Computed values

| compound | space group | theory | result |
|---|---|---|---|
| BaHMgP | No. 186 | HSE06 hybrid DFT | unit cell volume (8 atoms) 183.8 Å³; volume per atom 22.97 Å³ |
| Ca₃CuSn₂ | No. 123 | HSE06 hybrid DFT | unit cell volume (6 atoms) 159.1 Å³; volume per atom 26.51 Å³ |
| SeTe | No. 19 | PET-OMAD-S (machine-learned potential) | conventional cell volume 446.4 Å³; number of atoms in the cell 16 |
| Sc2RhGa8 | P4/mmm | r2SCAN meta-GGA | unit cell volume (Z = 1) 184.9 Å³ |
| CoMnF4 | P2/m | r2SCAN+U | unit-cell volume (Z = 2) 148.1 Å³ |
| As₄Au₄GeSn₃ | No. 1 | HSE06 hybrid DFT | unit cell volume 293.3 Å³; number of formula units Z 1; volume per atom 24.44 Å³ |
| In₃SSe₂ | No. 8 | PBE+D3(BJ) | volume of the conventional unit cell 672.6 Å³; number of formula units Z 4; volume per atom 28.03 Å³ |
| LaLiTe₂ | No. 166 | r2SCAN+rVV10 | cell volume V (hexagonal axes, Z = 3) 377.3 Å³; volume per atom 31.44 Å³ |
| Al₂FeSc₆ | No. 189 | SOGGA | volume of the conventional unit cell 181.3 Å³; number of formula units Z 1 |
| Mg₂SSe | No. 166 | PET-OMAD-S (machine-learned potential) | unit-cell volume (hexagonal axes) 225.1 Å³; number of formula units Z 3 |
| Ag₄Se₅Sn₂ | No. 166 | PET-MAD-S 1.6 (machine-learned potential) | unit cell volume (hexagonal axes, 33 atoms) 837.0 Å³; volume per atom 25.36 Å³ |
| Br₃Cl₃Cs₂ | No. 26 | r2SCAN+rVV10 | unit cell volume 562.7 Å³; number of formula units Z 2; volume per atom 35.17 Å³ |
| NaRbBi2Te4 | C2 | SevenNet-0 (machine-learned potential) | unit cell volume 645.0 Å³; number of formula units Z 2 |
| Cr₂FeGaN | No. 123 | DFT (PBEsol) | unit cell volume 53.00 Å³; number of formula units Z 1; volume per atom 10.60 Å³ |
| Bi₂CsNaO₁₂Ti₄ | No. 38 | DFT (PBEsol) | unit cell volume 545.2 Å³; number of formula units Z 2 |
| CoNpO₈Pb₂ | No. 65 | r2SCAN meta-GGA | unit-cell volume 321.6 Å³; number of atoms in the cell 24 |